1. rhombohedral Li2WO6Te (R3): r2SCAN+rVV10 formation enthalpy -2.00 eV/atom
2. rhombohedral ZnCdSSe (R3m): MS2 formation enthalpy -0.66 eV/atom